ZnGa2SnAs4 [I-4] was studied in r2SCAN+rVV10, quasi-harmonic to first order, at constant pressure, with the electrons' part, if any, where its r2SCAN isobaric heat capacity at 300 K equals 188.0 J/(mol K).
Within PBEsol+DMFT, intermetallic ZrFeRhGa [F-43m] (biaxial ε_∥ = -0.75%, (001) plane) is found to have an electronic specific heat coefficient of 1.608 mJ/(mol K²).
perovskite-type Sc3BIn was studied in GGA-PBEsol, where its coefficient of linear expansion at 300 K averaged over the three principal axes equals 9.013 ppm/°C, its Grüneisen γ(300 K) equals 1.181, its isobaric heat capacity at 300 K equals 114.85 J/(mol K) and its entropy at 298.15 K equals 153.25 J/(mol K).
Within r2SCAN meta-GGA, intermetallic La2NiIr3 [R-3m] is found to have an energy above the convex hull of 0.0 meV atom⁻¹, a cohesive energy (E_coh) of 6.33 eV/atom, a DOS at E_F of 0.57 per eV per atom, a bare electronic specific heat coefficient γ of 8.04 mJ/(mol K²), a crystal density of 13.81 g/cm^3 and a formation energy with SOC of -0.677 eV/atom.